Calculated properties

Calculations on LaFeO4 in I41/amd with r²SCAN+U yield a local magnetic moment on Fe of 2.38 μ_B and a local magnetic moment on O of 0.05 μ_B.
With r2SCAN, we obtain for Cs2AgPbCl6 in Fm-3m a cell volume per atom of 30.8 A^3/atom.
With r2SCAN, we obtain for Sr3Ni4Ga2 in C2/m a C_abs/V of a small sphere in water (400–700 nm) of 24 μm²/μm³ and a C_abs/V of a small sphere in water (700–1350 nm) of 6.0 μm²/μm³.
With r2SCAN, we obtain for La3PdCu2In3 in P-62m an absorptive part of the interband relative permittivity at 3 eV of 11 and an absorptive part of the interband relative permittivity at 5 eV of 6.4.